First-principles data

We ran r²SCAN+SOC on Al2AuBa2 in No. 166 and found that its cell volume (hexagonal axes, 15 atoms) is 521.4 Å³ and its volume per atom is 34.76 Å³.
We ran DFT-r2SCAN on cubic barium zirconate and found that its cell volume (5 atoms) is 74.40 Å³.
We ran HISS on Au3Ti in No. 221 and found that its unit cell volume is 70.74 Å³ and its number of atoms in the cell is 4.
When Ti3Si2 in P4/mbm is calculated with DFT-r2SCAN, the conventional cell volume is 151.4 Å³ and the number of atoms in the cell is 10.
When CdNa2SiSe4 in No. 121 is calculated with LAK, the unit cell volume (16 atoms) is 454.9 Å³.
We ran DFT-r2SCAN on PdLi2 in No. 164 and found that its unit-cell volume is 41.70 Å³ and its number of formula units Z is 1.
When Hg4CdSeS2Te2 in No. 8 is calculated with DFT-r2SCAN, the conventional cell volume is 603.4 Å³ and the number of formula units Z is 2.
When Ti4GaO3 in No. 164 is calculated with DFT-r2SCAN, the unit cell volume is 103.8 Å³ and the number of atoms in the cell is 8.